DFT results

With r2SCAN+rVV10 with HSE06 band edges, we obtain for a GaAs (111)B/PbBr2 (001) stack a barrier height for holes going from GaAs to PbBr2 of 2.07 eV.
With r2SCAN, we obtain for the orthorhombic Al1 Pt1 Sc1 (2 1 0) surface (space group Pnma) a work function φ of 3.98 eV.
Calculations on hexagonal Hf1 Mn3 Si1 Ti1 (space group P63mc) (double counting: fixed, bands: pbesol, kelvin: 600) with PBEsol+DMFT at 600 K with a fixed double counting yield a magnetic-ion share of the DMFT DOS at the gap edge where that share is smaller (0 if gapless or if a wide band sets the gap) of 0.00 %.
With N12, we obtain for the monoclinic Nb1 O5 V1 (0 1 0) surface (space group P21/m) (film thickness 9.2 Å) a surface electron affinity χ of 5.14 eV.
Calculations on trigonal titanous chloride (space group P31) with r2SCAN+U+rVV10 yield a B0 of 18 GPa.
With r2SCAN, we obtain for trigonal N3 Sc1 Zr2 (space group P-3m1) a DOS within ~0.2 eV of EF of 0.258 states/eV per atom, an orientationally averaged unscreened plasma frequency of 6.661 eV, an intraband plasma frequency ωp (E ∥ ab) of 7.194 eV, a free-carrier plasma energy in the c direction of 5.440 eV, a direction-averaged ρλ of 9.758 10⁻¹⁶ Ω m² and an in-plane ρλ product of 8.425 10⁻¹⁶ Ω m².
Calculations on rhombohedral Al2 In2 P3 Sb1 (space group R3m) with PBEsol (remark: without LO-TO splitting) yield a maximum zone-center phonon frequency (no LO-TO splitting) of 428 cm^-1.
With r2SCAN, we obtain for Hf4MnCu (space group P4/mmm) an elastic modulus c11 of 199 GPa, an elastic modulus c12 of 49.7 GPa, an elastic modulus c13 of 83.9 GPa, an elastic modulus c33 of 144 GPa, an elastic modulus c44 of 72.4 GPa and an elastic modulus c66 of 51.7 GPa.
With r2SCAN+SOC, we obtain for the tetragonal Al1 Bi1 Pt2 Zr2 (1 1 0) surface (space group I-42d) (film thickness 8.9 Å) (remark: doubtful: it includes the strain energy of another functional's geometry) a γ_surf of 1.71 J/m².
With r2SCAN, we obtain for NiPdCuAl (space group F-43m) a density of electronic states at εF of 0.50 per eV per atom.
With r2SCAN, we obtain for cubic trisodium trithioarsenite (space group P213) a bulk/shear modulus ratio of 1.80, a longitudinal speed of sound of 4.14 km s⁻¹, a shear wave velocity of 2.34 km s⁻¹, a mean sound speed of 2.60 km s⁻¹, a Debye temperature of 276 K and a minimal lattice thermal conductivity (k_min) of 0.62 W/m-K.
Calculations on Ba3GaAlGe2 (space group Imm2) with r2SCAN yield a Tc using a Morel–Anderson pseudopotential μ* of 0.10 of 0.23 K and a Tc using a Morel–Anderson pseudopotential μ* of 0.16 of 0.00 K.
Calculations on tetragonal Fe1 Rh1 Zr2 (space group P4/mmm) with r2SCAN yield a reflectance at 450 nm of 48 %, a reflectance at 550 nm of 49 %, a reflectance at 633 nm of 52 % and a reflectance at 650 nm of 53 %.
With r2SCAN, we obtain for tetragonal Ta4 V1 W1 (space group P4mm) a calculated band gap Eg of 0.00 eV.
Calculations on Mg2SiO4 (space group Fd-3m) with evGW0 yield a calculated band gap Eg of 8.99 eV. In the lab, Mg2SiO4 (forsterite, Pnma) shows a band gap of 8.8 eV.
Calculations on monoclinic Al1 Cu2 Ga1 S2 Se2 (space group C2) with r2SCAN (remark: signs depend on the cell's orientation) yield an e34 component of the piezoelectric stress tensor of -0.06 C/m² and an e36 component of the piezoelectric stress tensor of 0.04 C/m².
Calculations on trigonal Cu1 P2 Y1 Zn1 (space group P3m1) with r2SCAN yield a splitting of the top two valence bands of 0.00 eV.
Calculations on monoclinic Ag3 Au2 (space group C2/m) with EAM (force field) yield a lowest optical-branch frequency at the BZ center (negative for an imaginary mode) of 84.10 cm^-1.
With r2SCAN, we obtain for orthorhombic Cu1 Pt5 Zn6 (space group Cmmm) a DOS at EF with SOC of 0.23 per eV per atom and a cohesive energy with SOC of 3.73 eV/atom.
Calculations on orthorhombic Sc2 Y1 Zr1 (space group Amm2) with r2SCAN yield a L* value of 82, a CIE a* of -1, a CIE b* of 2 and a metric chroma C*ab of 2.
Calculations on orthorhombic Hf1 Mg1 O4 Zn1 (space group Imma) with r2SCAN yield a high-frequency edge of the phonon DOS of 702 cm^-1, a highest LO phonon frequency at Γ of 696 cm^-1, a mean phonon frequency of 353 cm^-1, a Debye temperature from the first moment of the phonon density of states of 677 K, a largest gap in the phonon spectrum of 26 cm^-1 and a ZPVE of 65.6 meV/atom.
Calculations on tetragonal Ca1 Cu4 In8 (space group I4/mmm) with r2SCAN yield a magnitude of the Cu quadrupole coupling constant of 6.77 MHz and a Cu NQR frequency ν_NQR (highest line) of 3.44 MHz.
Calculations on tetragonal Cr1 F6 K1 Rb2 (space group I4/m) with r2SCAN+U yield a formation energy per atom of -3.13 eV/atom.
With r2SCAN, we obtain for monoclinic Ag3 Cu4 (space group C2/m) a PDOS(EF) of copper 3d orbitals per eV per atom of Cu of 0.088 and a PDOS(EF) of silver 4d orbitals per eV per atom of Ag of 0.043.
With r2SCAN+rVV10, we obtain for non-crystalline GeSbSe (atomic ratio Ge:Sb:Se = 15:18:67) (remark: a learned potential made the glass; its conductivities tend to be high) a κ_min (Cahill-Pohl, 300 K) of 0.25 W/m-K, a high-temperature limit of the Cahill-Pohl minimum thermal conductivity of 0.25 W/m-K, a longitudinal acoustic (LA) sound velocity vLA of 2.17 km s⁻¹ and a transverse sound velocity of 1.16 km s⁻¹.
Calculations on LiYTe2 (space group I41/amd) with WC yield a lowest optical-branch frequency at the BZ center (negative for an imaginary mode) of 38.18 cm^-1.
With r2SCAN, we obtain for tetragonal Ge2 Mg1 Tb2 (space group P4/mbm) a nearest-neighbour Ge–Ge distance of 2.51 angstrom, a first-neighbor distance r(Mg–Ge) of 2.89 angstrom and a first-neighbor distance r(Tb–Ge) of 2.95 angstrom.
With rVV10, we obtain for triclinic C9H5N (space group P-1) (under biaxial strain of -1.5% in the (010) plane) a strain-induced change in total energy of 1.078 meV/atom and a mean in-plane normal stress in the tension-positive convention of -1.144 GPa.
Calculations on monoclinic Ge2 Na4 Pb1 Te6 (space group C2) with r2SCAN+rVV10 yield a density of states effective mass for electrons of 0.80 m₀, an effective density of states in the conduction band at room temperature of 1.8e+19 cm⁻³, a splitting between the lowest and second-lowest conduction bands of 0.65 eV, a hole effective mass mp* of 1.1 m₀, a hole DOS effective mass of 3.0 m₀ and an effective density of states in the valence band at room temperature of 1.3e+20 cm⁻³.
Calculations on a missing W atom in tetragonal strontium magnesium tungstate with r2SCAN with HSE06 band edges yield an E(2−/5−) - E_VBM of 2.72 eV, an E_CBM - E(2−/5−) of 1.74 eV, an E(5−/6−) - E_VBM of 2.90 eV and an E_CBM - E(5−/6−) of 1.56 eV.
Calculations on La3ThN4 (space group Cmmm) with r2SCAN yield a Drude plasma energy ħΩ_p of 3.89 eV, a vF,rms of 7.12 ×10⁵ m/s, a ρλ of 23.2 ×10⁻¹⁶ Ω m², a lowest plasma frequency ωp of 3.80 eV, a largest intraband plasma frequency of 3.96 eV and a ρ × λ (best axis) of 22.3 ×10⁻¹⁶ Ω m².
With revTPSS, we obtain for hexagonal Au5 Pt1 (space group P-62m) a calculated band gap Eg of 0.00 eV.